- cubic MgTiPdAu (F-43m, cubic): r2SCAN imaginary part of the dielectric constant due to interband transitions at 3 eV 11, imaginary part of the dielectric constant due to interband transitions at 5 eV 6.9